DFT results

1. Sc₆GeSb₂Te₃ (C2/m): r2SCAN mean Sc Bader volume 12.3 Å^3, mean Ge Bader volume 33.3 Å^3, mean Sb Bader volume 37.8 Å^3, mean Te Bader volume 38.5 Å^3
2. ZrSn₂O₆ (P-31m): r2SCAN mean Zr Bader volume 10.4 Å^3, mean Sn Bader volume 9.8 Å^3, mean O Bader volume 13.3 Å^3
3. Sr₂NiPd₄Ge₃ (P-4m2): r2SCAN mean Sr Bader volume 17.9 Å^3, mean Ni Bader volume 15.3 Å^3, mean Pd Bader volume 21.3 Å^3, mean Ge Bader volume 18.7 Å^3
4. CaMg9Ag2 (I41/amd): r2SCAN mean Ca Bader volume 18.5 Å^3, mean Mg Bader volume 14.4 Å^3, mean Ag Bader volume 58.2 Å^3